r2SCAN+U gives AgNiInF6 (P-31c) an In-site V_zz of 5.74 ×10²¹ V/m², a η of the EFG at In of 0.00, a magnitude of C_Q(In) of 107 MHz, a highest zero-field quadrupole resonance frequency of the In nuclei of 17.9 MHz, a F-site V_zz of -7.79 ×10²¹ V/m² and a η of the EFG at F of 0.48.